{"compound": "LaAgPt2Tl2", "space_group": "Cccm", "method": "PET-OMAD-S (machine-learned potential)", "lowest zone-center optical phonon frequency (negative if imaginary) [cm^-1]": -66.80}
{"compound": "Zn6TeS4Se", "space_group": "Cm", "method": "Stillinger-Weber (force field)", "lowest zone-center optical phonon frequency (negative if imaginary) [cm^-1]": 88.16}
{"compound": "1T-molybdenum ditelluride", "space_group": "P-3m1", "system": "fixed VTe2 cell", "method": "BEEF-vdW", "remark": "doubtful: it relaxed to a cell whose proportions differ from the given one's by over 8%", "lowest zone-center optical phonon frequency (negative if imaginary) [cm^-1]": 108.3}
{"compound": "Sn3Se4Te2", "space_group": "P-3m1", "system": "uniaxial strain ∥ [11-20]: +0.8%", "method": "rVV10", "remark": "doubtful: it relaxed to a cell whose proportions differ from the given one's by over 8%", "lowest zone-center optical phonon frequency (negative if imaginary) [cm^-1]": 19.75}
{"compound": "TiCuZnAl", "space_group": "Pmmm", "system": "fixed TiAuZnAl cell", "method": "GGA-PBEsol", "lowest zone-center optical phonon frequency (negative if imaginary) [cm^-1]": 104.6}
{"compound": "Al6As5Sb", "space_group": "P-4m2", "method": "PET-OMAD-S (machine-learned potential)", "lowest zone-center optical phonon frequency (negative if imaginary) [cm^-1]": 53.55, "average κ_L at 300 K [W/(m·K)]": 34.34, "basal-plane (⊥ c) lattice thermal conductivity at T = 300 K [W/(m·K)]": 38.73, "lattice thermal conductivity κ_L along c at 300 K [W/(m·K)]": 25.56, "mean κ_lat of the monoisotopic crystal at T = 300 K [W/(m·K)]": 34.57}
{"compound": "Au4Ag2ZnCd", "space_group": "I4/mmm", "system": "+3% uniaxial strain along [110]", "method": "HSE", "lowest zone-center optical phonon frequency (negative if imaginary) [cm^-1]": 51.96}
{"compound": "BiGaF6", "space_group": "R-3", "system": "+0.5% (11-20) biaxial strain", "method": "GGA-PBEsol", "lowest zone-center optical phonon frequency (negative if imaginary) [cm^-1]": 97.77}
{"compound": "Li2NaTa3O9", "space_group": "P-3m1", "method": "GGA-PBEsol", "lowest zone-center optical phonon frequency (negative if imaginary) [cm^-1]": -118.1, "ε_∞ (isotropic average)": 5.106, "directionally averaged long-wavelength refractive index": 2.260, "Δn (n_e − n_o)": -0.011}
{"compound": "LaO2", "space_group": "C2/m", "method": "r²SCAN", "lowest zone-center optical phonon frequency (negative if imaginary) [cm^-1]": 101.2}
{"compound": "MnFe3C4", "space_group": "Pmm2", "method": "r²SCAN", "lowest zone-center optical phonon frequency (negative if imaginary) [cm^-1]": -389.8}
{"compound": "TiIrCdAl", "space_group": "F-43m", "method": "GGA-PBEsol", "lowest zone-center optical phonon frequency (negative if imaginary) [cm^-1]": 102.8}